tetragonal O4 Ti1 V1 (I-4m2, #119); r²SCAN; calculated band gap: 0.00 eV
B1 MgSe; GW (G0W0@PBE); calculated band gap: 2.91 eV; vs measured: MgSe (zincblende, F-43m): band gap = 4.0 eV
UTeO6 (P21/c); HSE06+D3; calculated band gap: 3.36 eV
cubic Ac1 Rh1 Te1 (F-43m, #216); HSE06; calculated band gap: 0.73 eV
ZnRu2Se4S (Pca21); HSE06; calculated band gap: 1.49 eV
L12 ScAl3, biaxial ε_∥ = +2.4%, (111) plane; PBEsol; calculated band gap: 0.00 eV
rock-salt NaH; PBE0@PBE; calculated band gap: 5.49 eV
Rb2CaSnPo4 (Cmc21); HSE06; calculated band gap: 1.34 eV
orthorhombic O1 Si1 Te1 (Cmc2_1, #36); HSE06; calculated band gap: 2.81 eV
TaSbO4 (C2/c); HSE06; calculated band gap: 3.44 eV; vs measured: TaSbO4 (phase not stated): band gap = 3.7 eV (powder)
tetragonal N2 Ni1 Sr2 (I4/mmm, #139); HSE06; calculated band gap: 2.55 eV
zinc-blende BP (F-43m), -0.75% biaxial strain in the (110) plane; PBEsol; calculated band gap: 1.01 eV; vs measured: unstrained BP (adamantine, F-43m): band gap = 2.0 eV (300 K)
orthorhombic Br3 O1 W1 (Immm, #71); HSE06; calculated band gap: 1.28 eV
stannite-type Cu2ZnGeS4; PBEsol; calculated band gap: 0.44 eV; vs measured: band gap = 2.25 eV (stannite, 300 K, direct)
HfSiC2 (P3m1), at 6 GPa; HSE06@PBE; calculated band gap: 1.91 eV
CdSeO4 (F-43m), at 1.5 GPa; PBE0; calculated band gap: 4.77 eV
Sr7Cl2F12 (P-6); HSE06; calculated band gap: 8.03 eV
orthorhombic Ag1 Cu1 I2 (Pccm, #49); HSE06; calculated band gap: 2.51 eV
sphalerite-type CdTe; PBE0; calculated band gap: 2.14 eV; vs measured: band gap = 1.45 eV (cubic)
rhombohedral Ag3 Bi2 Cs1 Rb2 (R3m, #160); r²SCAN; calculated band gap: 1.39 eV
B11 TiAu; r²SCAN; calculated band gap: 0.00 eV
Ca4P2O (I4/mmm), (100) surface, 11.3 Å film; PBEsol0; calculated band gap: 1.33 eV
orthorhombic K2 S2 Te1 (Imm2, #44); HSE06; calculated band gap: 1.66 eV
rhombohedral B1 C1 P1 Si1 (R3m, #160); r²SCAN; calculated band gap: 1.08 eV